Calculated properties

According to r2SCAN meta-GGA, CMgSc$_3$ (Pm$\bar{3}$m) has a mean net atomic charge of Sc from Bader analysis of 1.33 e, a mean net atomic charge of Mg from Bader analysis of -1.46 e and a mean net atomic charge of C from Bader analysis of -2.53 e.

At the r2SCAN+rVV10 level, Ta2WSe6 (C2/m) shows a mean net atomic charge of Ta from Bader analysis of 1.75 e, a mean net atomic charge of W from Bader analysis of 0.95 e and a mean net atomic charge of Se from Bader analysis of -0.74 e.

At the r2SCAN+rVV10 level, BKSe$_3$ (Cc) shows a mean net atomic charge of K from Bader analysis of 0.83 e, a mean net atomic charge of B from Bader analysis of 0.85 e and a mean net atomic charge of Se from Bader analysis of -0.56 e.

At the r2SCAN meta-GGA level, AgMnZn$_6$ (P4/mmm) shows a mean net atomic charge of Mn from Bader analysis of 0.42 e, a mean net atomic charge of Ag from Bader analysis of -0.37 e and a mean net atomic charge of Zn from Bader analysis of -0.01 e.

According to r2SCAN meta-GGA, As$_3$Ca$_2$GeIr$_4$ (P$\bar{4}$m2) has a mean net atomic charge of Ca from Bader analysis of 1.43 e, a mean net atomic charge of Ir from Bader analysis of -0.80 e, a mean net atomic charge of Ge from Bader analysis of 0.44 e and a mean net atomic charge of As from Bader analysis of -0.03 e.

At the r2SCAN meta-GGA level, Bi$_2$O$_{10}$SeTe$_2$ (C2/c) shows a mean net atomic charge of Bi from Bader analysis of 2.09 e, a mean net atomic charge of Te from Bader analysis of 2.40 e, a mean net atomic charge of Se from Bader analysis of 2.94 e and a mean net atomic charge of O from Bader analysis of -1.19 e.

At the r2SCAN+rVV10 level, AgNpRbSe$_3$ (Cmcm) shows a mean net atomic charge of Rb from Bader analysis of 0.81 e, a mean net atomic charge of Ag from Bader analysis of 0.16 e, a mean net atomic charge of Np from Bader analysis of 1.89 e and a mean net atomic charge of Se from Bader analysis of -0.96 e.

According to r2SCAN meta-GGA, monoclinic Berthollet's salt has a mean net atomic charge of K from Bader analysis of 0.90 e, a mean net atomic charge of Cl from Bader analysis of 2.17 e and a mean net atomic charge of O from Bader analysis of -1.02 e.

According to r2SCAN meta-GGA, Ca$_2$O$_6$SbSc (P2$_1$/m) has a mean net atomic charge of Ca from Bader analysis of 1.60 e, a mean net atomic charge of Sc from Bader analysis of 2.10 e, a mean net atomic charge of Sb from Bader analysis of 3.05 e and a mean net atomic charge of O from Bader analysis of -1.39 e.

According to r2SCAN+U+rVV10, CdCl2-type cobalt dichloride has a mean net atomic charge of Co from Bader analysis of 1.27 e and a mean net atomic charge of Cl from Bader analysis of -0.63 e.

According to r2SCAN meta-GGA, AgLaSi$_2$ (Cmcm) has a mean net atomic charge of La from Bader analysis of 1.47 e, a mean net atomic charge of Ag from Bader analysis of -0.32 e and a mean net atomic charge of Si from Bader analysis of -0.57 e.

At the r2SCAN meta-GGA level, CuMnGeS4 (Imma) shows a mean net atomic charge of Cu from Bader analysis of 0.61 e, a mean net atomic charge of Mn from Bader analysis of 1.32 e, a mean net atomic charge of Ge from Bader analysis of 1.34 e and a mean net atomic charge of S from Bader analysis of -0.82 e.

According to r2SCAN meta-GGA, Ca$_5$Pd$_4$Pt (P4/mmm) has a mean net atomic charge of Ca from Bader analysis of 1.34 e, a mean net atomic charge of Pd from Bader analysis of -1.30 e and a mean net atomic charge of Pt from Bader analysis of -1.49 e.

At the r2SCAN+U+rVV10 level, Cu3(TeO3)2Br2 (C2/m) shows a mean net atomic charge of Cu from Bader analysis of 1.21 e, a mean net atomic charge of Te from Bader analysis of 2.28 e, a mean net atomic charge of Br from Bader analysis of -0.58 e and a mean net atomic charge of O from Bader analysis of -1.17 e.

At the r2SCAN meta-GGA level, Sn (P6/mmm) shows a mean net atomic charge of Sn from Bader analysis of 0.00 e.

At the r2SCAN+rVV10 level, CsS3 (P-1) shows a mean net atomic charge of Cs from Bader analysis of 0.83 e and a mean net atomic charge of S from Bader analysis of -0.28 e.

According to r2SCAN meta-GGA, AgCu$_2$Mg$_2$Sc$_5$ (P4/mbm) has a mean net atomic charge of Sc from Bader analysis of 1.33 e, a mean net atomic charge of Mg from Bader analysis of 0.59 e, a mean net atomic charge of Cu from Bader analysis of -2.73 e and a mean net atomic charge of Ag from Bader analysis of -2.36 e.

At the r2SCAN meta-GGA level, N$_3$Na$_4$Ru (Cc) shows a mean net atomic charge of Na from Bader analysis of 0.84 e, a mean net atomic charge of Ru from Bader analysis of 0.84 e and a mean net atomic charge of N from Bader analysis of -1.40 e.

At the r2SCAN+rVV10 level, K2TiPo3 (C2/c) shows a mean net atomic charge of K from Bader analysis of 0.79 e, a mean net atomic charge of Ti from Bader analysis of 1.42 e and a mean net atomic charge of Po from Bader analysis of -1.00 e.

At the r2SCAN+rVV10 level, AsGeMnO (P4/nmm) shows a mean net atomic charge of Mn from Bader analysis of 0.58 e, a mean net atomic charge of Ge from Bader analysis of 1.36 e, a mean net atomic charge of As from Bader analysis of -0.66 e and a mean net atomic charge of O from Bader analysis of -1.28 e.

According to r2SCAN meta-GGA, Cd$_2$F$_8$GaNa (Cmmm) has a mean net atomic charge of Na from Bader analysis of 0.91 e, a mean net atomic charge of Cd from Bader analysis of 1.53 e, a mean net atomic charge of Ga from Bader analysis of 2.21 e and a mean net atomic charge of F from Bader analysis of -0.77 e.

According to r2SCAN meta-GGA, Sr3Ag2Au3 (Cmcm) has a mean net atomic charge of Sr from Bader analysis of 1.39 e, a mean net atomic charge of Ag from Bader analysis of -0.45 e and a mean net atomic charge of Au from Bader analysis of -1.09 e.

According to r2SCAN meta-GGA, Mo$_3$Ta$_2$Ti$_2$ (C2/m) has a mean net atomic charge of Ti from Bader analysis of 1.11 e, a mean net atomic charge of Ta from Bader analysis of 0.12 e and a mean net atomic charge of Mo from Bader analysis of -0.82 e.

According to r2SCAN meta-GGA, Ag4Au4Ga (I4/mmm) has a mean net atomic charge of Ag from Bader analysis of 0.14 e, a mean net atomic charge of Au from Bader analysis of -0.27 e and a mean net atomic charge of Ga from Bader analysis of 0.51 e.

At the r2SCAN meta-GGA level, Pd$_4$Pt$_5$Sc$_4$ (I4/m) shows a mean net atomic charge of Sc from Bader analysis of 1.67 e, a mean net atomic charge of Pd from Bader analysis of -0.51 e and a mean net atomic charge of Pt from Bader analysis of -0.93 e.

According to r2SCAN+rVV10, C4H3AgN2O (P21/c, No. 14) has a mean net atomic charge of Ag from Bader analysis of 0.61 e, a mean net atomic charge of C from Bader analysis of 0.73 e, a mean net atomic charge of O from Bader analysis of -1.26 e, a mean net atomic charge of N from Bader analysis of -1.31 e and a mean net atomic charge of H from Bader analysis of 0.11 e.

At the r2SCAN meta-GGA level, INaO$_6$Pt (P$\bar{3}$1c) shows a mean net atomic charge of Na from Bader analysis of 0.91 e, a mean net atomic charge of Pt from Bader analysis of 1.67 e, a mean net atomic charge of I from Bader analysis of 3.47 e and a mean net atomic charge of O from Bader analysis of -1.01 e.

At the r2SCAN+rVV10 level, CeRb$_4$Te$_8$Y$_3$ (R$\bar{3}$m) shows a mean net atomic charge of Rb from Bader analysis of 0.78 e, a mean net atomic charge of Ce from Bader analysis of 1.71 e, a mean net atomic charge of Y from Bader analysis of 1.89 e and a mean net atomic charge of Te from Bader analysis of -1.31 e.

At the r2SCAN meta-GGA level, As$_2$GdLi$_3$ (P$\bar{3}$m1) shows a mean net atomic charge of Li from Bader analysis of 0.85 e, a mean net atomic charge of Gd from Bader analysis of 1.71 e and a mean net atomic charge of As from Bader analysis of -2.14 e.

According to r2SCAN meta-GGA, Ag$_3$La$_3$Y$_2$ (Immm) has a mean net atomic charge of La from Bader analysis of 1.16 e, a mean net atomic charge of Y from Bader analysis of 0.63 e and a mean net atomic charge of Ag from Bader analysis of -1.51 e.

According to r2SCAN meta-GGA, CoNi$_8$ (I4/mmm) has a mean net atomic charge of Co from Bader analysis of 0.23 e and a mean net atomic charge of Ni from Bader analysis of -0.03 e.

At the r2SCAN+rVV10 level, Bi$_2$TiY$_6$ (P$\bar{6}$2m) shows a mean net atomic charge of Y from Bader analysis of 1.13 e, a mean net atomic charge of Ti from Bader analysis of -2.67 e and a mean net atomic charge of Bi from Bader analysis of -2.07 e.